intermetallic WRh5 (space group Amm2), (010) surface plane, 4.1 Å thick film
functional: DFT-HSE06
remark: doubtful: it includes the strain energy of another functional's geometry
surface energy γ: 2.7 J/m^2

UKO2S (space group P4mm)
functional: DFT-r2SCAN
potassium electric field gradient (V_zz): 3.12 ×10²¹ V/m²
quadrupole asymmetry parameter for potassium: 0.00
magnitude of the K quadrupole coupling constant: 4.54 MHz
highest-frequency K NQR line: 2.27 MHz
oxygen electric field gradient (V_zz): -2.24 ×10²¹ V/m²
quadrupole asymmetry parameter for oxygen: 0.61

Nb5WMn4 (space group P4/mmm)
functional: DFT-r2SCAN
formation enthalpy: 0.0 eV atom⁻¹

CdCuAgSiTe4 (space group I-4), T/K = 300
functional: r²SCAN+rVV10
ω at 50% κ_ph accumulation (100 nm grains): 32 1/cm
ω at 90% κ_ph accumulation (100 nm grains): 93 1/cm

Mn2FeV3O8 (space group R3m)
functional: BEEF-vdW
ρ: 4.77 g/cm^3
decomposition energy ΔE_d (compound minus competing phases): 57 meV/atom
density of states at the Fermi level: 0.43 per eV per atom

RbCN (space group R3m)
functional: HSE06+BSE
binding energy of the lowest Q = 0 exciton: 2.720 eV
photon energy of the first optically allowed exciton resonance: 4.582 eV
lowest photon energy hν with α ≥ 10 μm⁻¹: 4.489 eV
spectral reflectance at 589 nm: 5.995 %
index of refraction at 589 nm: 1.649

TiP-type MoC
functional: HSE06+D3
volume: 10 Å³/atom

barium lanthanum titanium oxide (BaLa2TiO5) (space group Immm)
functional: r²SCAN+U
G: 53.5 GPa
tensile modulus: 141 GPa
Poisson's ratio: 0.32
ρ: 6.40 g/cm^3
bulk modulus B: 126 GPa
universal elastic anisotropy (A_U): 0.50